Simulation summary

1. trigonal InAlN2 (space group P3m1, #156): DFT-PBEsol conventional cell volume 154.9 Å³, number of formula units Z 3, volume per atom 12.91 Å³
2. VInO3 (space group P63/mmc): MACE-MPA-0 (machine-learned potential) conventional cell volume 127.5 Å³, number of atoms in the cell 10, volume per atom 12.75 Å³
3. tetragonal NbNi6Cd (space group P4/mmm, #123): r2SCAN+rVV10 volume of the unit cell 96.77 Å³, number of atoms in the cell 8, volume per atom 12.10 Å³
4. orthorhombic KCuRhF6 (space group Imma, #74): DFT-r2SCAN volume of the conventional unit cell (Z = 4) 546.8 Å³
5. orthorhombic TaNb2Si6 (space group C222, #21): DFT-PBEsol volume of the unit cell (Z = 2) 258.4 Å³
6. tetragonal Ca2Gd3Pt2Sb (space group I-42m, #121): DFT-r2SCAN unit-cell volume (32 atoms) 857.0 Å³
7. tetragonal Pt2Ag2Zn (space group I4/mmm, #139): DFT (LDA) unit cell volume (10 atoms) 147.7 Å³, volume per atom 14.77 Å³
8. MoAu4 (space group I4/m): DFT-r2SCAN unit cell volume (10 atoms) 170.6 Å³
9. trigonal SbB5N6 (space group P3m1, #156): r2SCAN+D3(BJ)-ATM+SOC conventional cell volume (12 atoms) 131.2 Å³
10. orthorhombic CdSiN2 (space group Pna2_1, #33): DFT-r2SCAN conventional cell volume 189.4 Å³, number of formula units Z 4, volume per atom 11.84 Å³
11. tetragonal K3CuO2 (space group P4_2/mnm, #136): r2SCAN+U conventional cell volume 250.4 Å³, number of atoms in the cell 12
12. hcp Ru: r2SCAN+rVV10 volume of the unit cell (2 atoms) 26.92 Å³
13. HfZr2TiS8 (space group P2): r2SCAN+D3(BJ) unit cell volume 260.0 Å³, number of atoms in the cell 12
14. cubic FeIr7 (space group Fm-3m, #225): AM05 (remark: not the ground state) cell volume V 439.1 Å³, number of formula units Z 4
15. triclinic Rb2Cr2O7 (space group P-1): DFT-r2SCAN unit cell volume (Z = 4) 789.4 Å³, volume per atom 17.94 Å³
16. SrTiN2 (space group P4/nmm): DFT-PBEsol volume of the conventional unit cell 113.9 Å³, number of formula units Z 2
17. tetragonal HfZrSiO6 (space group I4mm, #107): DFT-PBEsol unit-cell volume (18 atoms) 177.6 Å³
18. tetragonal Cs2AlBr5 (space group P4/mmm, #123): PET-MAD-S 1.6 (machine-learned potential) cell volume (Z = 1) 311.7 Å³
19. Sc5Ir4Ga (space group P4/mmm): DFT-PBEsol cell volume V (10 atoms) 165.9 Å³, volume per atom 16.59 Å³
20. orthorhombic SrAgBi (space group Pnma, #62): DFT-PBEsol volume of the conventional unit cell 336.4 Å³, number of formula units Z 4
21. rhombohedral Pb2NBr (space group R-3m, #166): DFT-PBE volume of the conventional unit cell (hexagonal axes) 291.6 Å³, number of atoms in the cell 12, volume per atom 24.30 Å³
22. alpha-Sn (space group Fd-3m, #227): DFT-PBEsol unit-cell volume 278.3 Å³, number of atoms in the cell 8
23. SrMgAgSn2 (space group I-4m2): DFT-HSE06 unit cell volume 266.7 Å³, number of formula units Z 2
24. monoclinic Cu2ZnSiSSe3 (space group Cc, #9): DFT-r2SCAN unit cell volume (Z = 4) 649.1 Å³
25. hexagonal DyCuAl (space group P-62m, #189): DFT-r2SCAN conventional cell volume 169.1 Å³, number of atoms in the cell 9, volume per atom 18.79 Å³
26. orthorhombic Ge7C (space group Amm2, #38): r2SCAN+D3(BJ) unit cell volume 316.6 Å³, number of atoms in the cell 16, volume per atom 19.79 Å³
27. tetragonal Sr2Ca2V3O10 (space group I4/mmm, #139): PBE+U unit cell volume 424.0 Å³, number of atoms in the cell 34
28. orthorhombic YPd6In5 (space group Cmmm, #65): DFT-r2SCAN cell volume V 433.0 Å³, number of atoms in the cell 24
29. tetragonal WPtNi6 (space group P4/mmm, #123): DFT-r2SCAN unit cell volume 93.51 Å³, number of formula units Z 1
30. C16H8Br2N2O2 (space group P21/c): HSE06+D3 conventional cell volume (Z = 2) 693.1 Å³, volume per atom 11.55 Å³
31. cubic AlHf4S8 (space group F-43m, #216): r2SCAN+rVV10 unit cell volume (52 atoms) 1071 Å³
32. monoclinic ZnCd2Hg3S3Te3 (space group Cm, #8): r2SCAN+rVV10 volume of the conventional unit cell 690.6 Å³, number of formula units Z 2, volume per atom 28.78 Å³